Simulation summary

Task: estimate the DFT (r2SCAN) result for chalcopyrite BeGeAs2.
Answer: formation energy -0.24 eV/atom